Computed values

[PET-OMat-S (machine-learned potential)] rhombohedral HfNb3O6 (space group R-3, rhombohedral): cell volume (hexagonal axes, 60 atoms) = 862.0 Å³
[DFT (r2SCAN)] orthorhombic TaPd2Cu (space group Pmmn, orthorhombic): cell volume = 116.4 Å³, number of atoms in the cell = 8